Computed values

Q: What does MACE-MPA-0 (machine-learned potential) give for V3B4 (Immm)?
A: The cell volume V (Z = 2) is 120.6 Å³.

Q: What does r²SCAN+rVV10 give for Mo2Te3Se (P-6m2)?
A: The cell volume V is 291.8 Å³ and the number of formula units Z is 2.